Calculations on TiSiO4 (space group F-43m) with r²SCAN+rVV10 yield a unit cell volume (24 atoms) of 489.8 Å³. Calculations on AgHgSbSe$_{2}$ (space group P2$_{1}$/m) with r²SCAN+rVV10 yield a unit cell volume (10 atoms) of 284.2 Å³.